First-principles data

D019 YAl₃ (P6₃/mmc)
functional: DFT-r2SCAN
unit cell volume: 156.5 Å³
number of atoms in the cell: 8

AlSc₂N₃ (Immm)
functional: DFT-PBEsol
unit cell volume (12 atoms): 123.9 Å³

CuNi2O4 (Fd-3m)
functional: MACE-MPA-0 (machine-learned potential)
unit-cell volume: 564.8 Å³
number of formula units Z: 8

CuNi₁₁Al₄ (Pm3̄m)
functional: DFT-r2SCAN
volume of the unit cell (Z = 1): 177.0 Å³
volume per atom: 11.06 Å³

Mg2CdSe2Te (Cmc21)
functional: DFT-HSE06
volume of the conventional unit cell: 701.7 Å³
number of formula units Z: 4

L12 Fe₃Ge
functional: MACE-MPA-0 (machine-learned potential)
unit cell volume (4 atoms): 48.81 Å³

KMnGa₂As (P4/nmm)
functional: DFT-r2SCAN
cell volume (20 atoms): 441.8 Å³

In₂PAs (Fdd2)
functional: GFN1-xTB (tight binding)
unit-cell volume: 872.0 Å³
number of formula units Z: 8